Simulation summary

According to DFT-PBEsol, Zn2SnSiSbP3 (P1, No. 1) has a conventional cell volume of 178.5 Å³ and a number of atoms in the cell of 8.

At the DFT-PBEsol level, PrNiAs2 (P2_1/m, No. 11) shows a volume of the unit cell of 153.8 Å³ and a number of atoms in the cell of 8.

At the DFT (r2SCAN) level, Mg3Pt2Ga (Fd-3m, No. 227) shows a volume of the unit cell of 1660 Å³, a number of formula units Z of 16 and a volume per atom of 17.29 Å³.

According to N12, Cu2TlAlSe4 (I-42m, No. 121) has a conventional cell volume of 373.0 Å³ and a number of formula units Z of 2.